## ReFe$_{2}$Al [F$\bar{4}$3m], on the lattice of MnFe2Al
r2SCAN results
elastic tensor component C$_{12}$: 194.2 GPa
elastic tensor component C$_{44}$: 134.0 GPa
maximum local spin moment: 2.481 Bohr magnetons
Poisson's ratio (Voigt–Reuss–Hill average): 0.347

## VRuPt2 [P4/mmm]
PBEsol results
elastic tensor component C$_{12}$: 228.6 GPa
elastic tensor component C$_{13}$: 203.8 GPa
elastic tensor component C$_{33}$: 469.1 GPa
elastic tensor component C$_{44}$: 207.8 GPa
maximum local spin moment: 0.364 Bohr magnetons
Poisson's ratio (Voigt–Reuss–Hill average): 0.259